First-principles data

monoclinic TlSbO2 in P2/c, No. 13; r²SCAN+rVV10; net moment 0.00 μB/formula unit
trigonal RbMgCrF6 in P312, No. 149; HSE06 (remark: another spin order may be lower); net moment 3.00 μB/formula unit